With r²SCAN+rVV10, we obtain for C6H4B2Cl6N2Se in C2/c, #15 a minimum C–H interatomic distance of 1.08 Å, a minimum C–N interatomic distance of 1.34 Å, a minimum B–N interatomic distance of 1.56 Å, a minimum N–Se interatomic distance of 1.81 Å and a minimum B–Cl interatomic distance of 1.83 Å.

With r2SCAN, we obtain for EuRh2Ga8 in Pbam, #55 a minimum Rh–Ga interatomic distance of 2.37 Å, a closest Ga–Ga contact distance of 2.59 Å and a minimum Eu–Ga interatomic distance of 3.10 Å.

With r2SCAN, we obtain for Ca2In3Sn in Pmm2, #25 a closest In–In contact distance of 2.91 Å, a minimum In–Sn interatomic distance of 2.95 Å, a minimum Ca–In interatomic distance of 3.42 Å and a minimum Ca–Sn interatomic distance of 3.42 Å.

With r2SCAN, we obtain for ScPd9Sb2 in P4/mmm, #123 a closest Pd–Pd contact distance of 2.81 Å, a minimum Pd–Sb interatomic distance of 2.81 Å and a minimum Sc–Pd interatomic distance of 2.82 Å.

With r²SCAN+rVV10, we obtain for YbInI4 in P2/m, #10 a minimum Yb–I interatomic distance of 3.05 Å and a minimum In–I interatomic distance of 3.20 Å.

Calculations on CsKMg2As2 in P4mm, #99 with r²SCAN+rVV10 yield a minimum Mg–As interatomic distance of 2.70 Å, a minimum K–As interatomic distance of 3.47 Å and a minimum Cs–As interatomic distance of 3.62 Å.

Calculations on CdMnInBr5 in C2/c, #15 with r²SCAN+U+rVV10 yield a minimum Mn–Br interatomic distance of 2.50 Å, a minimum Cd–Br interatomic distance of 2.67 Å and a minimum In–Br interatomic distance of 3.20 Å.

Calculations on MgRh4Al3 in P4/mmm with r2SCAN yield a minimum Rh–Al interatomic distance of 2.57 Å and a minimum Mg–Rh interatomic distance of 2.62 Å.